DFT results

1. Na2AgBi2 in Amm2: r²SCAN unit-cell volume 264.1 Å³, number of formula units Z 2, volume per atom 26.41 Å³
2. ZnTe: SevenNet-l3i5 (machine-learned potential) unit cell volume 236.7 Å³, number of formula units Z 4
3. Hg2BeSeTe2 in P3m1: r²SCAN cell volume 175.9 Å³, number of formula units Z 1, volume per atom 29.31 Å³
4. CsCaI3 in P63/mmc: r2SCAN+rVV10 unit-cell volume (10 atoms) 448.6 Å³
5. Sn in Fm-3m: GGA-PBE volume of the unit cell 112.0 Å³, number of atoms in the cell 4
6. wurtzite GaP in P6_3mc: r²SCAN volume of the unit cell 80.91 Å³, number of formula units Z 2, volume per atom 20.23 Å³
7. La2CdAl3 in Pmma: r²SCAN unit cell volume (12 atoms) 279.2 Å³
8. Cs2AgBiCl6 double perovskite: r²SCAN unit cell volume 1261 Å³, number of formula units Z 4
9. SnReF6 in Fm-3m: r²SCAN unit-cell volume (Z = 4) 653.8 Å³
10. La3CoGa5 in P-62m: GGA-PBEsol cell volume V (9 atoms) 189.2 Å³
11. YNiAl5 in P4/mmm: r²SCAN unit cell volume (Z = 1) 120.1 Å³
12. HfP2S6 in R3: r²SCAN volume of the unit cell (hexagonal axes) 668.8 Å³, number of atoms in the cell 27, volume per atom 24.77 Å³
13. Sc5InGaN7 in R3m: PET-OMat-S+D3(BJ) (machine-learned potential) unit cell volume (hexagonal axes) 470.2 Å³, number of formula units Z 3
14. MgPtAl in P6_3/mmc: GGA-PBEsol cell volume V 94.99 Å³, number of atoms in the cell 6
15. Sc2InAl in P4/mmm: r²SCAN volume of the conventional unit cell 83.20 Å³, number of formula units Z 1
16. TiWNbC3 in P3m1: WC conventional cell volume 62.91 Å³, number of atoms in the cell 6, volume per atom 10.49 Å³
17. LiFeAs in P-62m: r²SCAN unit cell volume (Z = 3) 136.9 Å³
18. C6H16O14 in P-1: rVV10 cell volume V (Z = 1) 265.0 Å³, volume per atom 7.360 Å³
19. Cs3OI in Pm-3m: LDA conventional cell volume 180.1 Å³, number of formula units Z 1, volume per atom 36.02 Å³
20. TiTaSi in Fmmm: r²SCAN unit-cell volume (24 atoms) 377.5 Å³
21. LaCoNiH6 in P-6m2: r²SCAN unit-cell volume 76.05 Å³, number of formula units Z 1, volume per atom 8.450 Å³
22. Sm2H4S in R-3m: r²SCAN conventional cell volume (hexagonal axes) 270.1 Å³, number of atoms in the cell 21
23. VPd7 in Fm-3m: HISS unit-cell volume (32 atoms) 487.1 Å³
24. CAl4Cl6O in R3m: SevenNet-l3i5+D3(BJ) (machine-learned potential) unit cell volume (hexagonal axes) 951.6 Å³, number of formula units Z 3
25. FeCuSi4 in R-3m: GGA-PBE volume of the conventional unit cell (hexagonal axes) 247.1 Å³, number of atoms in the cell 18
26. Ga3In2PAs4 in R3m: GGA-PBE volume of the conventional unit cell (hexagonal axes) 764.3 Å³, number of atoms in the cell 30
27. Ba3CaZr4O12 in P-42m: GGA-PBEsol cell volume 284.9 Å³, number of formula units Z 1
28. Fe2Mn in I4/mmm: GGA-PBEsol (remark: doubtful) volume of the unit cell (Z = 2) 62.35 Å³
29. Mn5Pd6Zn in Immm: r²SCAN volume of the unit cell (Z = 2) 350.2 Å³
30. Ra2CrWO6 in I4/mmm: r2SCAN+U volume of the unit cell (20 atoms) 289.8 Å³
31. YAgS2 in P2/m: vdW-DF2 volume of the conventional unit cell (8 atoms) 206.6 Å³, volume per atom 25.82 Å³
32. CaYSe2 in P4/mmm: optB88-vdW cell volume (Z = 1) 99.18 Å³